Computed values

compound, space group, system, functional, E_surf [J/m²]
Ni2Si, Pnma, "(210) surface, ending in NiSi over Ni", r2SCAN, 1.88
C14H16Ag2F6N6O8S2(001) surface, "C2/m, #12", O termination above 2 H, r2SCAN+rVV10, 0.21